Simulation summary

crystal, space group, theory, result
LiMgPO₄, Pnma, r²SCAN, unit cell volume (28 atoms) 278.9 Å³
Sc₂PdAu₃, P4mm, r²SCAN, volume of the conventional unit cell (6 atoms) 107.7 Å³
ScPdAs, F4̄3m, SevenNet-l3i5+D3(BJ) (machine-learned potential), cell volume V (Z = 4) 229.1 Å³
ZrTaC₂, P4/mmm, MACE-MPA-0 (machine-learned potential), volume of the conventional unit cell (Z = 1) 48.20 Å³; volume per atom 12.05 Å³
In₂GaNAs₂, I4̄m2, PET-MAD-S 1.6 (machine-learned potential), cell volume (Z = 2) 261.4 Å³
HfB4O8, C2/c, r²SCAN, unit cell volume 420.2 Å³; number of formula units Z 4
rutile VO₂, -, PET-OMAD-S (machine-learned potential), volume of the unit cell (6 atoms) 57.00 Å³; volume per atom 9.501 Å³
U2Pt3Al, C2/m, r²SCAN, volume of the unit cell (Z = 2) 238.1 Å³